Simulation summary

| Crystal | Space group | Functional | Result |
|---|---|---|---|
| tetragonal ZrTaCo₂Ir₂Zn₂ | No. 115 | DFT-r2SCAN | interband ε2 (0.5 eV) 26; interband ε2 (0.75 eV) 36; interband ε2 (1 eV) 28; interband ε2 (1.25 eV) 17; interband ε2 (1.5 eV) 17; interband ε2 (2 eV) 18 |
| tetragonal TaNi₄Zn₅ | No. 123 | DFT-r2SCAN | interband ε2 (3 eV) 10; interband ε2 (5 eV) 8.2 |
| Sr2InSn | P21/m | DFT-r2SCAN | interband ε2 (0.5 eV) 3.1; interband ε2 (0.75 eV) 5.6; interband ε2 (1 eV) 7.6; interband ε2 (1.25 eV) 14; interband ε2 (1.5 eV) 13; interband ε2 (2 eV) 18 |
| tetragonal Ti₅GaAl₂ | No. 139 | DFT-r2SCAN | interband ε2 (3 eV) 15; interband ε2 (5 eV) 8.8 |
| rhombohedral Ni₃Ga₂Al₂ | No. 166 | DFT-r2SCAN | interband ε2 (3 eV) 11; interband ε2 (5 eV) 9.6 |
| monoclinic Ti₂WC₃ | No. 12 | DFT-r2SCAN | interband ε2 (3 eV) 15; interband ε2 (5 eV) 11 |
| trigonal Cm₂SiAt₂ | No. 164 | r²SCAN+rVV10 | interband ε2 (3 eV) 4.6; interband ε2 (5 eV) 8.9 |
| Zr4InN | P2/m | DFT-r2SCAN | interband ε2 (0.5 eV) 63; interband ε2 (0.75 eV) 48; interband ε2 (1 eV) 37; interband ε2 (1.25 eV) 28; interband ε2 (1.5 eV) 25; interband ε2 (2 eV) 18 |
| TiTaGeC | P-6m2 | DFT-r2SCAN | interband ε2 (0.5 eV) 47; interband ε2 (0.75 eV) 32; interband ε2 (1 eV) 32; interband ε2 (1.25 eV) 30; interband ε2 (1.5 eV) 22; interband ε2 (2 eV) 15 |
| orthorhombic Zr₂Cu₂Al | No. 65 | DFT-r2SCAN | interband ε2 (0.5 eV) 91; interband ε2 (0.75 eV) 47; interband ε2 (1 eV) 36; interband ε2 (1.25 eV) 27; interband ε2 (1.5 eV) 25; interband ε2 (2 eV) 17 |
| monoclinic Cs(NH₃)₂Te | No. 15 | r²SCAN+rVV10 | interband ε2 (0.5 eV) 0.00; interband ε2 (0.75 eV) 0.00; interband ε2 (1 eV) 0.00; interband ε2 (1.25 eV) 0.00; interband ε2 (1.5 eV) 0.00; interband ε2 (2 eV) 0.03 |
| rhombohedral Y₃Rh₈Cu | No. 160 | DFT-r2SCAN | interband ε2 (3 eV) 13; interband ε2 (5 eV) 7.4 |
| tetragonal Hf₂ZrNbO | No. 123 | DFT-r2SCAN | interband ε2 (0.5 eV) 35; interband ε2 (0.75 eV) 38; interband ε2 (1 eV) 42; interband ε2 (1.25 eV) 43; interband ε2 (1.5 eV) 32; interband ε2 (2 eV) 23 |
| Mg5NbRh6 | Cmmm | DFT-r2SCAN | interband ε2 (3 eV) 15; interband ε2 (5 eV) 7.5 |
| orthorhombic NiCu | No. 59 | DFT-r2SCAN | interband ε2 (3 eV) 10; interband ε2 (5 eV) 5.3 |
| orthorhombic La₂Ge₃ | No. 71 | DFT-r2SCAN | interband ε2 (3 eV) 14; interband ε2 (5 eV) 8.8 |
| orthorhombic AgZnIn₂ | No. 38 | DFT-r2SCAN | interband ε2 (3 eV) 6.4; interband ε2 (5 eV) 1.5 |
| V12MoGe3 | Pmmm | DFT-r2SCAN | interband ε2 (0.5 eV) 124; interband ε2 (0.75 eV) 79; interband ε2 (1 eV) 61; interband ε2 (1.25 eV) 51; interband ε2 (1.5 eV) 42; interband ε2 (2 eV) 28 |
| tetragonal Zr₂RuAu | No. 123 | DFT-r2SCAN | interband ε2 (0.5 eV) 46; interband ε2 (0.75 eV) 39; interband ε2 (1 eV) 43; interband ε2 (1.25 eV) 33; interband ε2 (1.5 eV) 23; interband ε2 (2 eV) 15 |
| Mg4ZnGa5 | P4/mmm | DFT-r2SCAN | interband ε2 (0.5 eV) 186; interband ε2 (0.75 eV) 48; interband ε2 (1 eV) 20; interband ε2 (1.25 eV) 11; interband ε2 (1.5 eV) 7.0; interband ε2 (2 eV) 5.8 |
| tetragonal LaSbTe | No. 139 | r²SCAN+rVV10 | interband ε2 (3 eV) 10; interband ε2 (5 eV) 9.3 |
| orthorhombic Hf₂NiZn₃ | No. 25 | DFT-r2SCAN | interband ε2 (3 eV) 12; interband ε2 (5 eV) 11 |
| La6TeSe3S2 | C2/m | r²SCAN+rVV10 | interband ε2 (0.5 eV) 50; interband ε2 (0.75 eV) 16; interband ε2 (1 eV) 7.0; interband ε2 (1.25 eV) 4.1; interband ε2 (1.5 eV) 3.1; interband ε2 (2 eV) 2.3 |
| cubic ZrIrPdGa | No. 216 | DFT-r2SCAN | interband ε2 (0.5 eV) 56; interband ε2 (0.75 eV) 63; interband ε2 (1 eV) 35; interband ε2 (1.25 eV) 10; interband ε2 (1.5 eV) 8.1; interband ε2 (2 eV) 14 |
| hexagonal Co₅Ni | No. 189 | DFT-r2SCAN | interband ε2 (0.5 eV) 41; interband ε2 (0.75 eV) 26; interband ε2 (1 eV) 25; interband ε2 (1.25 eV) 34; interband ε2 (1.5 eV) 42; interband ε2 (2 eV) 36 |
| monoclinic InZrSe₂ | No. 12 | r²SCAN+rVV10 | interband ε2 (3 eV) 7.0; interband ε2 (5 eV) 12 |
| Sc4Si2N | I4/mmm | DFT-r2SCAN | interband ε2 (0.5 eV) 29; interband ε2 (0.75 eV) 21; interband ε2 (1 eV) 16; interband ε2 (1.25 eV) 13; interband ε2 (1.5 eV) 15; interband ε2 (2 eV) 18 |
| monoclinic Ca₃Cu₂Sn₃ | No. 12 | DFT-r2SCAN | interband ε2 (3 eV) 9.3; interband ε2 (5 eV) 5.6 |
| orthorhombic NbW₆Mo | No. 65 | DFT-r2SCAN | interband ε2 (3 eV) 21; interband ε2 (5 eV) 22 |
| rhombohedral Ni₂IrSn₄ | No. 166 | DFT-r2SCAN | interband ε2 (0.5 eV) 37; interband ε2 (0.75 eV) 42; interband ε2 (1 eV) 20; interband ε2 (1.25 eV) 18; interband ε2 (1.5 eV) 17; interband ε2 (2 eV) 18 |
| orthorhombic Sr₄Pt₃Ga | No. 25 | DFT-r2SCAN | interband ε2 (0.5 eV) 36; interband ε2 (0.75 eV) 28; interband ε2 (1 eV) 19; interband ε2 (1.25 eV) 13; interband ε2 (1.5 eV) 12; interband ε2 (2 eV) 13 |
| tetragonal Y₄PdIn₃ | No. 123 | DFT-r2SCAN | interband ε2 (3 eV) 11; interband ε2 (5 eV) 8.0 |